DFT results

We ran r2SCAN meta-GGA on Mo6Co7 (space group R-3m) and found that its volume of the unit cell (hexagonal axes, Z = 3) is 500.4 Å³.
We ran rev-vdW-DF2 on MoSn2S2Se4 (space group P3m1) and found that its volume of the unit cell (9 atoms) is 207.7 Å³.
We ran r2SCAN meta-GGA on WNF (space group Cm) and found that its volume of the unit cell (144 atoms) is 1709 Å³.
We ran HSE06+D3 on D022 NbAl3 and found that its volume of the unit cell (Z = 2) is 120.1 Å³ and its volume per atom is 15.01 Å³.
When wurtzite ZnPo is calculated with PET-MAD-S 1.6 (machine-learned potential), the volume of the unit cell (Z = 2) is 126.7 Å³.
We ran MACE-MPA-0 (machine-learned potential) on TiN (space group Pm-3m) and found that its volume of the unit cell (Z = 3) is 70.25 Å³ and its volume per atom is 11.71 Å³.
We ran HSE06 hybrid DFT on SrPt3Ga4 (space group P4/mmm) and found that its volume of the unit cell is 153.7 Å³, its number of atoms in the cell is 8 and its volume per atom is 19.21 Å³.
When Cu2AuSi (space group Pnma) is calculated with r2SCAN meta-GGA, the volume of the unit cell (Z = 4) is 225.0 Å³.